First-principles data

| Compound | Symmetry | Theory | Result |
|---|---|---|---|
| monoclinic Cd$_{2}$Sn$_{2}$BiAs$_{3}$ | C2 | DFT-HSE06 | volume of the conventional unit cell (Z = 2) 488.5 Å³ |
| monoclinic ScIn$_{3}$Ga$_{2}$As$_{6}$ | Cm | DFT-PBEsol | volume of the conventional unit cell 630.4 Å³; number of atoms in the cell 24 |
| trigonal Co$_{2}$Rh$_{3}$ | P$\bar{3}$m1 | DFT-r2SCAN | conventional cell volume 64.40 Å³; number of atoms in the cell 5 |
| W2CoB2 | Immm | DFT-PBEsol | cell volume V (10 atoms) 100.8 Å³; volume per atom 10.08 Å³ |
| orthorhombic FeBeB | Cmcm | DFT-r2SCAN | unit cell volume 95.88 Å³; number of formula units Z 4; volume per atom 7.990 Å³ |
| CdSiN2 | P3m1 | DFT-PBE | unit cell volume 49.88 Å³; number of atoms in the cell 4 |
| tetragonal Th$_{2}$CuAgP$_{2}$O$_{2}$ | P$\bar{4}$m2 | SevenNet-l3i5 (machine-learned potential) | cell volume 133.7 Å³; number of formula units Z 1 |
| Hf2TiMoSi4 | Pmmm | DFT-PBE | volume of the conventional unit cell (8 atoms) 128.2 Å³ |
| tetragonal ZrCo$_{2}$Sn | I4/mmm | DFT-HSE06 | unit-cell volume (8 atoms) 125.0 Å³ |
| orthorhombic HgZnTe$_{2}$ | Pmc2$_{1}$ | r2SCAN+rVV10 | unit-cell volume (8 atoms) 249.8 Å³ |
| monoclinic WICl$_{2}$ | C2 | r2SCAN+U+rVV10 | conventional cell volume 433.8 Å³; number of formula units Z 4; volume per atom 27.11 Å³ |
| rhombohedral InAlAsSb | R3m | DFT-PBE | cell volume (hexagonal axes) 356.0 Å³; number of atoms in the cell 12; volume per atom 29.67 Å³ |
| HgSc2HfS6 | C2/m | DFT-r2SCAN | unit cell volume (20 atoms) 504.2 Å³ |
| LaRu2GeP | I4mm | SevenNet-0 (machine-learned potential) | cell volume V 185.6 Å³; number of atoms in the cell 10 |
| cubic AgCdSb | F$\bar{4}$3m | r2SCAN+rVV10 | unit cell volume (Z = 4) 284.6 Å³ |
| (H3O)2ThBr6 | P321, #150 | r2SCAN+rVV10 | volume of the conventional unit cell (Z = 1) 333.8 Å³ |
| CaPbSn2Te2S2 | Imma | MACE-MPA-0 (machine-learned potential) | unit-cell volume (Z = 4) 962.9 Å³; volume per atom 30.09 Å³ |
| tetragonal Pd$_{5}$SiAs | P4/mmm | MACE-MPA-0 (machine-learned potential) | conventional cell volume 108.9 Å³; number of atoms in the cell 7 |
| CdGeP$_{2}$ chalcopyrite | - | r2SCAN+rVV10 | cell volume (Z = 4) 355.4 Å³ |
| tetragonal CdSn$_{2}$Se$_{3}$ | I4/mmm | PET-OMat-S (machine-learned potential) | conventional cell volume (Z = 2) 319.2 Å³ |
| tetragonal Ca$_{2}$TaO$_{4}$ | I4/mmm | DFT-HSE06 | cell volume V (Z = 2) 188.3 Å³ |
| IrNi3Si4 | R3 | DFT-PBEsol | unit cell volume (hexagonal axes, 24 atoms) 280.8 Å³ |
| monoclinic Na$_{3}$GeTaSi$_{3}$O$_{12}$ | Cc | DFT-HSE06 | unit cell volume (Z = 4) 975.2 Å³ |
| InAlSb2 | R3m | PET-MAD-S 1.6 (machine-learned potential) | unit cell volume (hexagonal axes, 12 atoms) 385.7 Å³ |